DFT results

Q: What does r2SCAN give for ThRu4B4 in I4_1/acd?
A: The plasma frequency is 1.44 eV, the r.m.s. Fermi speed is 2.71 ×10⁵ m/s, the ρλ is 76.2 ×10⁻¹⁶ Ω m², the minimum plasma frequency is 1.24 eV, the plasma frequency along the direction where it is highest is 1.76 eV and the resistivity scaling figure of merit ρλ for the best axis is 64.1 ×10⁻¹⁶ Ω m².

Task: estimate the r2SCAN result for a TiMnO4(100) slab in I-4m2 (3.7 Å film).
Answer: E_surf 0.72 J/m²

Task: estimate the r2SCAN with HSE06 band edges result for O vacancy in H-LaBO3 in P21/m (site 2e at 0.83 0.25 0.88, in the growth that favours it most).
Answer: formation energy at the VBM for charge state +2 -5.53 eV, formation energy at the VBM for charge state +1 -1.58 eV, formation energy at the VBM for charge state 0 1.74 eV, formation energy at the VBM for charge state -1 6.93 eV and formation energy at the VBM for charge state -2 12.45 eV

Q: What does r2SCAN+rVV10 give for CeYGa2Br2 in P3m1?
A: The net magnetic moment μ is 0.00 μ_B/atom.

Q: What does r2SCAN give for Ba2RhAu3Sn4 in P-4m2?
A: The Ba 5d partial density of states at the Fermi level per eV per Ba atom is 0.58, the Rh 4d partial density of states at the Fermi level per eV per Rh atom is 0.99, the Au 5d partial density of states at the Fermi level per eV per Au atom is 0.12, the Sn 5s partial density of states at the Fermi level per eV per Sn atom is 0.074 and the Sn 5p partial density of states at the Fermi level per eV per Sn atom is 0.57.

Task: estimate the r2SCAN+U shifted to the HSE06 gap result for CrVMoO6 in P4_2nm.
Answer: refractive index in the long-wavelength limit 2.93, ε∞ 8.58, optical constant n at 589 nm 3.76, birefringence in the long-wavelength limit 0.016, birefringence (λ = 589 nm) 0.883 and energy at which direct absorption first reaches 1 per micrometre 1.19 eV

Task: estimate the r2SCAN+U result for MnGaF5 in C2/c.
Answer: electron effective mass along the b axis 0.51 mₑ, effective mass of electrons at an angle of 14° to the crystallographic c axis 0.52 mₑ and CB effective mass me* at 14° from the a* direction 0.52 mₑ

Q: What does r2SCAN give for Eu2MgH6 in P-3m1 (remark: has imaginary modes; without LO-TO splitting)?
A: The highest Γ-point phonon frequency is 1324 cm⁻¹.

Task: estimate the PBEsol+DMFT result for ZnNi5 in Cmmm (+3% uniaxial strain along [100]).
Answer: calculated electronic band gap 0.00 eV

Task: estimate the HSE06 result for Ca2LaBiO6 in R-3.
Answer: ε∞ 3.87, index of refraction 1.97, optical birefringence 0.002, R (below Eg) 0.106 and electronic polarizability 18.0 Å³ per formula unit

Task: estimate the HSE06+D3 result for monoclinic nitrogen dioxide in P2_1/c (at 6 GPa).
Answer: calculated electronic band gap 4.05 eV

Q: What does PBEsol give for Sr2Cu2ZnO2Se2 in I4/mmm?
A: The atomic volume is 16.4 Å³ per atom.

Q: What does r2SCAN give for La2CoAu in Amm2?
A: The interband part of Im ε(ω) at a photon energy of 0.5 eV is 43, the interband part of Im ε(ω) at a photon energy of 0.75 eV is 39, the interband part of Im ε(ω) at a photon energy of 1 eV is 35, the interband part of Im ε(ω) at a photon energy of 1.25 eV is 27, the interband part of Im ε(ω) at a photon energy of 1.5 eV is 26 and the interband part of Im ε(ω) at a photon energy of 2 eV is 19.

Task: estimate the r2SCAN with HSE06 band edges result for Tm on Y's site in orthorhombic YF3 in Pnma (in the growth that favours it most).
Answer: formation energy at the VBM for charge state 0 0.15 eV

Task: estimate the TASK result for Ag2AlBS4 in I-4.
Answer: calculated electronic band gap 3.41 eV

Task: estimate the r2SCAN+rVV10 result for Cs3Ce2YSe6 in C2/m.
Answer: n(Cs 5p) per atom summed over filled states 6.0, DOS-weighted average of E − E_VBM over occupied Cs 5p states -9.48 eV, n(Ce 5d) per atom summed over filled states 1.7, n(Ce 4f) per atom summed over filled states 1.2, DOS-weighted average of E − E_VBM over occupied Ce 4f states -0.20 eV and n(Y 4d) per atom summed over filled states 1.7

Task: estimate the r2SCAN result for palladium (+1.2% uniaxial strain along [110]).
Answer: calculated electronic band gap 0.00 eV
Experiment gives unstrained Pd (Fm-3m) a band gap of 0 eV (a metal, no gap).

Q: What does r2SCAN+rVV10 give for RbYCuBr5 in C2/c?
A: The DOS-weighted average of E − E_VBM over occupied Br 4p states is -3.22 eV.

Q: What does r2SCAN+rVV10 give for Cs2KIrCl6 in Fm-3m?
A: The average atomic basin volume of cesium from Bader analysis is 38.2 Å³, the average atomic basin volume of potassium from Bader analysis is 18.7 Å³, the average atomic basin volume of iridium from Bader analysis is 14.7 Å³ and the average atomic basin volume of chlorine from Bader analysis is 30.4 Å³.

Q: What does r2SCAN give for a NiNb3Se6(10-11) slab in P6_322 (outermost layer Se, subsurface Nb, Se, Se, Nb, Se and Ni)?
A: The work function is 4.60 eV.

Task: estimate the r2SCAN result for LaMgAl in Imma.
Answer: volume-normalized absorption cross section of a small nanosphere in water (400–700 nm) 16 μm²/μm³ and volume-normalized absorption cross section of a small nanosphere in water (700–1350 nm) 4.0 μm²/μm³

Task: estimate the r2SCAN result for Hf4CuInN2 in P-6m2.
Answer: Re(ε) at 633 nm -2.0 and imaginary permittivity ε″ at 633 nm 18

Task: estimate the HSE06 result for WBrCl3 in P-1.
Answer: maximum magnitude of the atomic-sphere moment μ(W) 1.15 Bohr magnetons

Task: estimate the r2SCAN result for SrNi2AsP in I4mm.
Answer: n(Ni 3d) per atom summed over filled states 8.9, DOS-weighted average of E − EF over occupied Ni 3d states -2.34 eV, n(As 4s) per atom summed over filled states 1.7, DOS-weighted average of E − EF over occupied As 4s states -11.74 eV, n(As 4p) per atom summed over filled states 4.1 and DOS-weighted average of E − EF over occupied As 4p states -3.85 eV

Q: What does r2SCAN give for Sc3AgAl3Ge2 in P-62m?
A: The DOS within ~0.2 eV of EF is 0.517 states/eV per atom.

Task: estimate the r2SCAN result for In2SnO5 in Pnma.
Answer: square root of the per-axis mean-square displacement (MSD) of In at 298 K 0.075 Å, square root of the per-axis mean-square displacement (MSD) of Sn at 298 K 0.060 Å and square root of the per-axis mean-square displacement (MSD) of O at 298 K 0.093 Å

Q: What does r2SCAN+rVV10 shifted to the HSE06 gap give for C6H9O9P3 in P-1?
A: The energy at which direct absorption first reaches 1 per micrometre is 5.08 eV, the calculated E_onset − Eg is 0.10 eV, the energy at which direct absorption first reaches 10 per micrometre is 5.41 eV, the α at 589 nm (direct transitions only) is 0.00 per μm and the photovoltaic efficiency limit of a 0.5 μm film from direct optical transitions is 0.0 %.

Q: What does HSE06 give for O in place of As at the interface of In0.25Ga0.75As on GaAs(001) (1.56×10¹⁴ per cm²)?
A: The interface segregation energy with respect to a bulk-like site in GaAs is -0.28 eV, the interface segregation energy with respect to a bulk-like site in In0.25Ga0.75As is 0.04 eV and the partition energy E_part (in In0.25Ga0.75As − in GaAs) is -0.32 eV.

Q: What does HSE06 give for C14H20N6O8S2Zn in P-1?
A: The calculated electronic band gap is 2.84 eV.

Q: What does r2SCAN+rVV10 give for ScCoNi3As4 in Pm?
A: The formation energy is -0.50 eV per atom.

Q: What does r2SCAN give for LiSeSbS in Pm (+3% shear strain between [001] and [010])?
A: The energy relative to the unstrained structure is 2.167 meV per atom and the tangential stress is 0.247 GPa.

Q: What does r2SCAN with HSE06 band edges give for interstitial sulfur (S_{i}) in Cd2ZnS3 in Imm2 (in the growth that favours it most)?
A: The ΔHf (EF = E_VBM + Eg/2) is 1.55 eV.